We ran r2SCAN on ZrSi2C3 (I-4m2) and found that its unit-cell volume is 147.0 Å³ and its number of formula units Z is 2.
When SrTcAsF (P4/nmm) is calculated with r2SCAN, the unit-cell volume is 148.1 Å³ and the number of atoms in the cell is 8.
We ran r²SCANh on tetragonal Ti₂SnO₆ (P4̄2₁m, No. 113) and found that its unit-cell volume (Z = 2) is 195.7 Å³ and its volume per atom is 10.87 Å³.
We ran EAM (force field) on cubic TiCo₄Cu (F4̄3m, No. 216) and found that its unit-cell volume (24 atoms) is 302.9 Å³ and its volume per atom is 12.62 Å³.